DFT results

kravtsovite (PdAg2S) / r2SCAN + spin-orbit coupling (remark: The undoped crystal's own electrons and holes change the coefficient by 10 μV/K or more up to 10²¹ per cm³ at 300 K, up to 10²¹ at 600 K and up to 10²¹ at 900 K, and the second set's often at heavier doping and lower temperature too. Those values, of which some even have their sign reversed, hang on the overlap, and on giving electrons and holes the same relaxation time. r2SCAN can close a real gap. HSE06 gives these bands no gap) / undoped thermopower at 300 K with ∇T along a -4 μV K⁻¹ / undoped thermopower at 600 K with ∇T along a -14 μV K⁻¹ / undoped thermopower at 900 K with ∇T along a -34 μV K⁻¹ / Seebeck tensor component Sbb at 300 K without doping -2 μV K⁻¹ / Seebeck tensor component Sbb at 600 K without doping -6 μV K⁻¹ / Seebeck tensor component Sbb at 900 K without doping -11 μV K⁻¹
BiAl2S4 in P4/nnc / r2SCAN + spin-orbit coupling / intrinsic thermopower at 900 K 364 μV K⁻¹
Ba9Ge4O in I4/m / HSE06 + spin-orbit coupling / undoped thermopower at 300 K with ∇T along a -505 μV K⁻¹ / undoped thermopower at 600 K with ∇T along a -283 μV K⁻¹ / undoped thermopower at 900 K with ∇T along a -218 μV K⁻¹ / intrinsic Seebeck coefficient along the c axis at 300 K -237 μV K⁻¹ / intrinsic Seebeck coefficient along the c axis at 600 K -197 μV K⁻¹ / intrinsic Seebeck coefficient along the c axis at 900 K -146 μV K⁻¹
BiScTe3 in R3m / r2SCAN + spin-orbit coupling (remark: The undoped crystal's own electrons and holes change the coefficient by 10 μV/K or more up to 10¹⁹ per cm³ at 300 K, up to 10¹⁹ at 600 K and up to 10²⁰ at 900 K, and the second set's often at heavier doping and lower temperature too. Those values hang on the gap, and on giving electrons and holes the same relaxation time. r2SCAN usually makes a gap too narrow. HSE06 gives these bands a gap of 0.02 eV) / intrinsic thermopower at 600 K 14 μV K⁻¹ / intrinsic thermopower at 900 K 30 μV K⁻¹
Tl2HgSiSe4 in I-42m / r2SCAN + spin-orbit coupling (remark: The undoped crystal's own electrons and holes change the coefficient by 10 μV/K or more up to 10¹⁸ per cm³ at 900 K, and the second set's often at heavier doping and lower temperature too. Those values hang on the gap, and on giving electrons and holes the same relaxation time. r2SCAN usually makes a gap too narrow. HSE06 gives these bands a gap of 1.10 eV) / undoped thermopower at 600 K with ∇T along a 134 μV K⁻¹ / undoped thermopower at 900 K with ∇T along a 13 μV K⁻¹ / intrinsic Seebeck coefficient along the c axis at 600 K -736 μV K⁻¹ / intrinsic Seebeck coefficient along the c axis at 900 K -505 μV K⁻¹
LiYGa4 in P-6m2 / r2SCAN + spin-orbit coupling (remark: The undoped crystal's own electrons and holes change the coefficient by 10 μV/K or more up to 10²⁰ per cm³ at 300 K, up to 10²⁰ at 600 K and up to 10²⁰ at 900 K, and the second set's often at heavier doping and lower temperature too. Those values, of which some even have their sign reversed, hang on the overlap, and on giving electrons and holes the same relaxation time. r2SCAN can close a real gap. HSE06 gives these bands no gap) / undoped thermopower at 300 K with ∇T along a -11 μV K⁻¹ / undoped thermopower at 600 K with ∇T along a -22 μV K⁻¹ / undoped thermopower at 900 K with ∇T along a -30 μV K⁻¹ / intrinsic Seebeck coefficient along the c axis at 300 K -21 μV K⁻¹ / intrinsic Seebeck coefficient along the c axis at 600 K -36 μV K⁻¹ / intrinsic Seebeck coefficient along the c axis at 900 K -44 μV K⁻¹
stannite Cu2ZnSiTe4 / HSE06 + spin-orbit coupling / undoped thermopower at 600 K with ∇T along a -246 μV K⁻¹ / undoped thermopower at 900 K with ∇T along a -175 μV K⁻¹ / intrinsic Seebeck coefficient along the c axis at 600 K -99 μV K⁻¹ / intrinsic Seebeck coefficient along the c axis at 900 K -43 μV K⁻¹
Ca3AsP in P2_1/c / r2SCAN + spin-orbit coupling (remark: The undoped crystal's own electrons and holes change the coefficient by 10 μV/K or more up to 10¹⁸ per cm³ at 900 K, and the second set's often at heavier doping and lower temperature too. Those values hang on the gap, and on giving electrons and holes the same relaxation time. r2SCAN usually makes a gap too narrow. HSE06 gives these bands a gap of 1.48 eV) / intrinsic thermopower at 600 K 269 μV K⁻¹ / intrinsic thermopower at 900 K 274 μV K⁻¹
MgInGaTe4 in I-4 / HSE06 + spin-orbit coupling / intrinsic thermopower at 900 K -102 μV K⁻¹
In2S5 in Cc / r2SCAN + spin-orbit coupling / intrinsic thermopower at 900 K -600 μV K⁻¹
SrNiC2 in Amm2 / HSE06 + spin-orbit coupling / undoped thermopower at 300 K with ∇T along a -608 μV K⁻¹ / undoped thermopower at 600 K with ∇T along a -417 μV K⁻¹ / undoped thermopower at 900 K with ∇T along a -353 μV K⁻¹ / Seebeck tensor component Sbb at 300 K without doping 202 μV K⁻¹ / Seebeck tensor component Sbb at 600 K without doping 93 μV K⁻¹ / Seebeck tensor component Sbb at 900 K without doping 55 μV K⁻¹
InAl2As3 in Cc / r2SCAN + spin-orbit coupling / intrinsic S(900 K) along the σ_max axis -346 μV K⁻¹ / thermoelectric power of the undoped crystal along its second-best conducting axis at 900 K -471 μV K⁻¹ / undoped Seebeck coefficient along the third-best conducting direction at 900 K -241 μV K⁻¹